First-principles data

formula & space group & theory & conventional cell volume [Å³] & number of atoms in the cell \\
\hline
Mg₂RuH₆ & Fm3̄m & PBE & 292.7 & 36 \\